Computed values

compound, space group, theory, result
La2Pt, I4/mcm, r²SCAN+rVV10, unit cell volume (12 atoms) 348.5 Å³
ZnBe(CN2)2, C222, r²SCAN, unit-cell volume 177.8 Å³; number of atoms in the cell 16
Au₄Zn₃Bi₂, I4/mmm, r²SCAN+rVV10, unit cell volume 342.7 Å³; number of formula units Z 2; volume per atom 19.04 Å³
CdHg₆SeTe₄S₂, Cm, CAM-B3LYP, volume of the conventional unit cell (Z = 2) 888.3 Å³; volume per atom 31.72 Å³
Pb4CdS5, R-3m, PET-OMAD-S (machine-learned potential), volume of the unit cell (hexagonal axes) 732.0 Å³; number of atoms in the cell 30
Zr₅Mo₂, I4/mmm, optB86b-vdW, conventional cell volume 281.9 Å³; number of formula units Z 2
MnFeGa, P4/mmm, r²SCAN, conventional cell volume (Z = 4) 155.2 Å³
Cs₅AuO₂Se, P4/mmm, LAK, conventional cell volume (Z = 1) 348.0 Å³; volume per atom 38.66 Å³
VRu₅, P1, SOGGA, cell volume V (Z = 1) 78.96 Å³; volume per atom 13.16 Å³
TaNb₂P₃, P3̄m1, GGA-PBE, unit cell volume 97.59 Å³; number of atoms in the cell 6
V₃Fe₅Zn₂, R3̄m, r²SCAN, "unit-cell volume (hexagonal axes, Z = 3) 379.8 Å³"
KLiSe, P4/nmm, DFT-LDA, unit cell volume 134.7 Å³; number of atoms in the cell 6
zinc blende MgSe, F4̄3m, GGA-PBEsol, cell volume (Z = 4) 209.2 Å³; volume per atom 26.15 Å³
ScInN₂, C2/m, PET-MAD-S 1.6 (machine-learned potential), unit cell volume 286.9 Å³; number of formula units Z 6
Sc₂CO, R3̄m, MACE-MPA-0 (machine-learned potential), "unit cell volume (hexagonal axes, Z = 3) 145.4 Å³"
Sr₃CeTi₄O₁₂, Pm, r²SCAN+U, unit cell volume (Z = 1) 239.6 Å³
WFeB, Pnma, r²SCAN, unit cell volume 125.5 Å³; number of formula units Z 4; volume per atom 10.46 Å³
Rb2NaBF6, Fm-3m, r²SCAN0, cell volume 508.4 Å³; number of formula units Z 4
Ag2HgSbTe4, I-42m, HSE, cell volume V (16 atoms) 558.0 Å³; volume per atom 34.88 Å³
Mn4Ni4SnAs3, P-43m, r²SCAN, cell volume 182.6 Å³; number of atoms in the cell 12; volume per atom 15.22 Å³
MgAuInS2, P21/m, r²SCAN+rVV10, unit-cell volume (Z = 16) 1661 Å³
cubic ScB₁₂, -, GGA-PBEsol, volume of the conventional unit cell 400.9 Å³; number of formula units Z 4
MgHg2ZnSe4, I-42m, GGA-PBEsol, volume of the unit cell (32 atoms) 848.3 Å³
W2Pt4Sb, P4/mmm, r²SCAN, unit cell volume (Z = 1) 121.0 Å³